Computed values

K2MgP (space group P4/nmm) was studied in r²SCAN+rVV10, where its magnetic moment per formula unit equals 0.00 μB.